Calculated properties

Q: What does r²SCAN+rVV10 give for the HfO₂(001) (baddeleyite structure)/Pd(001) interface?
A: The separation between the metal and substrate slabs is 1.60 angstrom.

Task: estimate the r²SCAN+rVV10 result for the HfSiO₄(101) (zircon structure)/Ir(001) interface.
Answer: separation between the metal and substrate slabs 2.09 angstrom

Task: estimate the r²SCAN+rVV10 result for the Mo₂N(101) (anti-anatase structure)/RuAl(110) interface (remark: the interface didn't stay intact).
Answer: separation between the metal and substrate slabs 1.46 angstrom

Task: estimate the r²SCAN+rVV10 result for Ir(001) on LiTaO3(11−20) (lithium niobate structure).
Answer: separation between the metal and substrate slabs 1.53 angstrom